Simulation summary

formula	symmetry	system	theory	result
CaBi₂SnO₈	Cmmm	300 K	DFT (r2SCAN)	third- to second-order force ratio F_3/F_2 in percent at classical thermal displacements 16; 100 × τ_4ph⁻¹/τ_total⁻¹ for heat-carrying modes 10; Wigner coherence term as a percentage of total κ_L 2
Ba₆Te₅S	C2/m	300 K	r2SCAN+rVV10	third- to second-order force ratio F_3/F_2 in percent at classical thermal displacements 20; 100 × τ_4ph⁻¹/τ_total⁻¹ for heat-carrying modes 11; Wigner coherence term as a percentage of total κ_L 7
LiBiPd2O4	P4/nmm	at 600 K	DFT (r2SCAN)	third- to second-order force ratio F_3/F_2 in percent at classical thermal displacements 22; 100 × τ_4ph⁻¹/τ_total⁻¹ for heat-carrying modes 9; Wigner coherence term as a percentage of total κ_L 4
MgCd₂O₃	Cmc2₁	300 K	DFT (r2SCAN)	third- to second-order force ratio F_3/F_2 in percent at classical thermal displacements 23; 100 × τ_4ph⁻¹/τ_total⁻¹ for heat-carrying modes 10; Wigner coherence term as a percentage of total κ_L 2
famatinite (Cu₃SbS₄)	-	300 K	DFT (r2SCAN)	third- to second-order force ratio F_3/F_2 in percent at classical thermal displacements 25; 100 × τ_4ph⁻¹/τ_total⁻¹ for heat-carrying modes 20; Wigner coherence term as a percentage of total κ_L 3
BaSi₆ON₈	Imm2	300 K	DFT (r2SCAN)	third- to second-order force ratio F_3/F_2 in percent at classical thermal displacements 11; 100 × τ_4ph⁻¹/τ_total⁻¹ for heat-carrying modes 10; Wigner coherence term as a percentage of total κ_L 2
ZnNi2O4	I41/a	at 600 K	r2SCAN+U	third- to second-order force ratio F_3/F_2 in percent at classical thermal displacements 23; 100 × τ_4ph⁻¹/τ_total⁻¹ for heat-carrying modes 6; Wigner coherence term as a percentage of total κ_L 6
BaMnIrO6	P312	at 300 K	r2SCAN+U	third- to second-order force ratio F_3/F_2 in percent at classical thermal displacements 15; 100 × τ_4ph⁻¹/τ_total⁻¹ for heat-carrying modes 8; Wigner coherence term as a percentage of total κ_L 3
CuTaS₃	Pnma	600 K	DFT (r2SCAN)	third- to second-order force ratio F_3/F_2 in percent at classical thermal displacements 25; 100 × τ_4ph⁻¹/τ_total⁻¹ for heat-carrying modes 10; Wigner coherence term as a percentage of total κ_L 4
TiVF₆	R-3	600 K	r2SCAN+U	third- to second-order force ratio F_3/F_2 in percent at classical thermal displacements 29; 100 × τ_4ph⁻¹/τ_total⁻¹ for heat-carrying modes 24; Wigner coherence term as a percentage of total κ_L 19
GaAl₂N₃	Cm	300 K	DFT (r2SCAN)	third- to second-order force ratio F_3/F_2 in percent at classical thermal displacements 12; 100 × τ_4ph⁻¹/τ_total⁻¹ for heat-carrying modes 2; Wigner coherence term as a percentage of total κ_L 0.00
RbZrS₂F	P2₁/m	300 K	r2SCAN+rVV10	third- to second-order force ratio F_3/F_2 in percent at classical thermal displacements 21; 100 × τ_4ph⁻¹/τ_total⁻¹ for heat-carrying modes 15; Wigner coherence term as a percentage of total κ_L 11
Ba6Mg11F34	P-1	at 600 K	DFT (r2SCAN)	third- to second-order force ratio F_3/F_2 in percent at classical thermal displacements 26; 100 × τ_4ph⁻¹/τ_total⁻¹ for heat-carrying modes 17; Wigner coherence term as a percentage of total κ_L 64
Sr6Ni5O15	R32	at 300 K	r2SCAN+U	third- to second-order force ratio F_3/F_2 in percent at classical thermal displacements 14; 100 × τ_4ph⁻¹/τ_total⁻¹ for heat-carrying modes 12; Wigner coherence term as a percentage of total κ_L 25
SrRuN₃	P2/m	600 K	DFT (r2SCAN)	third- to second-order force ratio F_3/F_2 in percent at classical thermal displacements 25; 100 × τ_4ph⁻¹/τ_total⁻¹ for heat-carrying modes 16; Wigner coherence term as a percentage of total κ_L 16
AgAu₂O₄	I4₁/a	300 K	DFT (r2SCAN)	third- to second-order force ratio F_3/F_2 in percent at classical thermal displacements 14; 100 × τ_4ph⁻¹/τ_total⁻¹ for heat-carrying modes 6; Wigner coherence term as a percentage of total κ_L 2
Cs₂Ba₂US₆	C2/m	600 K	r2SCAN+rVV10	third- to second-order force ratio F_3/F_2 in percent at classical thermal displacements 28; 100 × τ_4ph⁻¹/τ_total⁻¹ for heat-carrying modes 18; Wigner coherence term as a percentage of total κ_L 20
Na₃NbO₄	C2/m	300 K	DFT (r2SCAN)	third- to second-order force ratio F_3/F_2 in percent at classical thermal displacements 17; 100 × τ_4ph⁻¹/τ_total⁻¹ for heat-carrying modes 17; Wigner coherence term as a percentage of total κ_L 28
Ba₂Mg₂As₂O	P6₃/mmc	300 K	r2SCAN+rVV10	third- to second-order force ratio F_3/F_2 in percent at classical thermal displacements 17; 100 × τ_4ph⁻¹/τ_total⁻¹ for heat-carrying modes 8; Wigner coherence term as a percentage of total κ_L 2
BeGeN₂	Pna2₁	600 K	DFT (r2SCAN)	third- to second-order force ratio F_3/F_2 in percent at classical thermal displacements 16; 100 × τ_4ph⁻¹/τ_total⁻¹ for heat-carrying modes 3; Wigner coherence term as a percentage of total κ_L 1
ZnCoGeO₄	P4₁22	300 K	r2SCAN+U	third- to second-order force ratio F_3/F_2 in percent at classical thermal displacements 14; 100 × τ_4ph⁻¹/τ_total⁻¹ for heat-carrying modes 4; Wigner coherence term as a percentage of total κ_L 3
Pd₂Al	Pnma	600 K	DFT (r2SCAN)	third- to second-order force ratio F_3/F_2 in percent at classical thermal displacements 27; 100 × τ_4ph⁻¹/τ_total⁻¹ for heat-carrying modes 16; Wigner coherence term as a percentage of total κ_L 15
ZnAlAsS	R3m	300 K	DFT (r2SCAN)	third- to second-order force ratio F_3/F_2 in percent at classical thermal displacements 17; 100 × τ_4ph⁻¹/τ_total⁻¹ for heat-carrying modes 11; Wigner coherence term as a percentage of total κ_L 1
1T-ZrS2	P-3m1	at 300 K	r2SCAN+rVV10	third- to second-order force ratio F_3/F_2 in percent at classical thermal displacements 17; 100 × τ_4ph⁻¹/τ_total⁻¹ for heat-carrying modes 7; Wigner coherence term as a percentage of total κ_L 1
Cu4ZrTe4	I-42m	at 300 K	r2SCAN+rVV10	third- to second-order force ratio F_3/F_2 in percent at classical thermal displacements 19; 100 × τ_4ph⁻¹/τ_total⁻¹ for heat-carrying modes 10; Wigner coherence term as a percentage of total κ_L 2
Co₃Cr₄(PO₄)₆	P-1	600 K	r2SCAN+U	third- to second-order force ratio F_3/F_2 in percent at classical thermal displacements 18; 100 × τ_4ph⁻¹/τ_total⁻¹ for heat-carrying modes 13; Wigner coherence term as a percentage of total κ_L 24
Ca₄N₂S	Cmcm	600 K	DFT (r2SCAN)	third- to second-order force ratio F_3/F_2 in percent at classical thermal displacements 23; 100 × τ_4ph⁻¹/τ_total⁻¹ for heat-carrying modes 18; Wigner coherence term as a percentage of total κ_L 25
L12 Cu3Ag	Pm-3m	at 300 K	DFT (r2SCAN)	third- to second-order force ratio F_3/F_2 in percent at classical thermal displacements 19; 100 × τ_4ph⁻¹/τ_total⁻¹ for heat-carrying modes 13; Wigner coherence term as a percentage of total κ_L 6
TaSe3	P21/m	at 600 K	r2SCAN+rVV10	third- to second-order force ratio F_3/F_2 in percent at classical thermal displacements 20; 100 × τ_4ph⁻¹/τ_total⁻¹ for heat-carrying modes 7; Wigner coherence term as a percentage of total κ_L 9
MgZnS2	I-42d	at 600 K	DFT (r2SCAN)	third- to second-order force ratio F_3/F_2 in percent at classical thermal displacements 30; 100 × τ_4ph⁻¹/τ_total⁻¹ for heat-carrying modes 16; Wigner coherence term as a percentage of total κ_L 4
Na₃BiO₄	P2/c	300 K	DFT (r2SCAN)	third- to second-order force ratio F_3/F_2 in percent at classical thermal displacements 18; 100 × τ_4ph⁻¹/τ_total⁻¹ for heat-carrying modes 11; Wigner coherence term as a percentage of total κ_L 10
Mn6OF11	C2	at 300 K	r2SCAN+U	third- to second-order force ratio F_3/F_2 in percent at classical thermal displacements 24; 100 × τ_4ph⁻¹/τ_total⁻¹ for heat-carrying modes 13